Computed values

According to r²SCAN+rVV10 with HSE06 band edges, H vacancy in AgC3N2H6S in P-1 (site 2i at 0.4 0.34 0.5) (remark: further charges may be stable) has a (+1/0) CTL above the VBM of 1.92 eV, a (+1/0) CTL below the CBM of 2.49 eV, a (0/-1) CTL above the VBM of 3.87 eV and a (0/-1) CTL below the CBM of 0.55 eV. At the HSE level, a vacant Nb site (VNb) in fergusonite yttrium niobate shows a (-1/-2) CTL above the VBM of 2.45 eV and a (-1/-2) CTL below the CBM of 2.79 eV. At the PBE0 level, Ag on Zn's site next to Sn on Zn's site in wurtzite ZnO in P63mc shows a (+2/+1) CTL above the VBM of 0.77 eV. According to r²SCAN, a pair made of a F interstitial defect and N on the O site (F<sub>i</sub>–N<sub>O</sub>) in IGZO (InGaZnO<sub>4</sub>) in P2/m (compositionally ordered alloy) (remark: N_O–F_i(+1) can rearrange into a lower defect; the host may rearrange around N_O–F_i(+1); N_O–F_i(0) can rearrange into a lower defect; the host may rearrange around N_O–F_i(0); N_O–F_i can rearrange into a lower defect) has a (+1/0) CTL above the VBM of 0.92 eV. According to HSE, Cl on the O site (ClO) in strontium titanate (SrTiO<sub>3</sub>) in R-3c (remark: By its imaginary polar vibration the perfect crystal would distort at 0 K, and these numbers are for the undistorted form) has a (+1/0) CTL above the VBM of 3.40 eV and a (+1/0) CTL below the CBM of 0.00 eV. According to r²SCAN with HSE06 band edges, interstitial Cr in AgBiCr2O8 in I-4 (remark: further charges may be stable; By its imaginary polar vibration the perfect crystal would distort at 0 K, and these numbers are for the undistorted form) has a (+1/0) CTL above the VBM of 1.82 eV. According to HSE, Li on the Ca site (LiCa) in clinopyroxene CaMgGe<sub>2</sub>O<sub>6</sub> has a (0/-1) CTL above the VBM of 0.81 eV and a (0/-1) CTL below the CBM of 4.37 eV. According to r²SCAN with HSE06 band edges, a H interstitial defect (H<sub>i</sub>) in ErMoO<sub>4</sub>F in P2<sub>1</sub>/c (remark: 4f levels left out) has a (+1/0) CTL above the VBM of 3.81 eV and a (+1/0) CTL below the CBM of 1.43 eV. At the r²SCAN with HSE06 band edges level, Ge vacancy in Ag2ZnGeSe4 in I-4 (remark: further charges may be stable) shows a (+2/+1) CTL above the VBM of 0.37 eV, a (+2/+1) CTL below the CBM of 0.88 eV, a (+1/0) CTL above the VBM of 0.51 eV, a (+1/0) CTL below the CBM of 0.75 eV, a (0/-1) CTL above the VBM of 1.04 eV and a (0/-1) CTL below the CBM of 0.22 eV. At the r²SCAN level, a pair made of Sc on the Zr site and Ca on the Zr site (ScZr–CaZr) in m-zirconia (remark: the host may rearrange around Ca_Zr–Sc_Zr(-1)) shows a (-1/-3) CTL above the VBM of 0.86 eV. According to r²SCAN with HSE06 band edges, Ca on the Ga site (CaGa) in Ca<sub>3</sub>Ga<sub>2</sub>N<sub>4</sub> in C2/c (remark: further charges may be stable) has a (0/-1) CTL above the VBM of 0.68 eV and a (0/-1) CTL below the CBM of 2.50 eV. At the r²SCAN with HSE06 band edges level, a vacant N site (VN) in CuAu-ordered Ga<sub>0.5</sub>Al<sub>0.5</sub>N shows a (+3/+2) CTL above the VBM of 0.43 eV, a (+3/+2) CTL below the CBM of 3.74 eV, a (+2/+1) CTL above the VBM of 0.63 eV, a (+2/+1) CTL below the CBM of 3.54 eV, a (+1/0) CTL above the VBM of 3.50 eV and a (+1/0) CTL below the CBM of 0.67 eV.